Simulation summary

B7O2N5F2 [#4]
functional: r²SCAN+rVV10
unit cell volume (Z = 2): 328.3 Å³
volume per atom: 10.26 Å³

MgCoO2 [R-3m]
functional: PBE
cell volume V (hexagonal axes): 114.1 Å³
number of atoms in the cell: 12
volume per atom: 9.508 Å³

ZnTa2O6 [#147]
functional: HSE06
conventional cell volume: 105.2 Å³
number of atoms in the cell: 9

NbW3Mo [#42]
functional: PET-OMat-S (machine-learned potential)
unit cell volume (Z = 4): 329.1 Å³
volume per atom: 16.46 Å³